barium silver oxide BaAg2O2 (I4_1/amd)
functional: r2SCAN with HSE06 band edges
p-type doping limit above the VBM: 0.21 eV
EC − EF at the n-type dopability limit: 1.45 eV

CaSc2O4 (Cmcm)
functional: r2SCAN with HSE06 band edges
p-type doping limit above the VBM: 1.19 eV
EC − EF at the n-type dopability limit: -0.84 eV

pre-perovskite lead titanium oxide (I4/m)
functional: r2SCAN with HSE06 band edges
p-type doping limit above the VBM: 0.84 eV
EC − EF at the n-type dopability limit: 0.32 eV